crystal & space group & theory & result \\
\hline
orthorhombic Ba₃SiI₂ & Fddd & r²SCAN+rVV10 & cell volume (Z = 16) 4163 Å³ \\
Ba2MgMoO6 & Fm-3m & r²SCAN+U & cell volume 531.2 Å³; number of formula units Z 4 \\
hexagonal NbSiC₂ & P6₃mc & r2SCAN & cell volume (8 atoms) 98.63 Å³ \\
orthorhombic TiFe₂Co₂Au & Imm2 & EAM (force field) & cell volume 158.5 Å³; number of formula units Z 2 \\
inverse spinel Mg₂TiO₄ & Imma & HSE06 & cell volume (Z = 4) 298.5 Å³ \\
rhombohedral Ni₄AgPdSn₂ & R3m & PBEsol & cell volume (hexagonal axes, 24 atoms) 337.5 Å³; volume per atom 14.06 Å³ \\
rhombohedral LaScS₂ & R3̄m & SevenNet-l3i5 (machine-learned potential) & cell volume (hexagonal axes) 254.6 Å³; number of atoms in the cell 12 \\
orthorhombic K₂ZnSe₂ & Ibam & r²SCAN+rVV10 & cell volume 574.6 Å³; number of formula units Z 4 \\
BaMg2FeTe4I & I4/mcm & PBE & cell volume 1088 Å³; number of atoms in the cell 36; volume per atom 30.21 Å³ \\
delafossite ScCuO₂ & R3̄m & PBEsol+D3(BJ)-ATM & cell volume (hexagonal axes, Z = 3) 147.7 Å³ \\
MgRh2Cu & P4/mmm & r2SCAN & cell volume (4 atoms) 54.32 Å³ \\
L10 AgAu & P4/mmm & PBEsol & cell volume 33.48 Å³; number of atoms in the cell 2 \\
monoclinic Ce₂MnCoSb₂O₂ & Pm & r2SCAN & cell volume 159.2 Å³; number of atoms in the cell 8; volume per atom 19.90 Å³ \\
Li3Hg2In3SeS7 & P1 & r2SCAN & cell volume (16 atoms) 384.1 Å³; volume per atom 24.01 Å³ \\
trigonal YCuCl & P3̄m1 & optB86b-vdW & cell volume 137.8 Å³; number of atoms in the cell 6; volume per atom 22.97 Å³ \\
orthorhombic Ti₆MoCu & Cmmm & EAM (force field) & cell volume 267.8 Å³; number of atoms in the cell 16 \\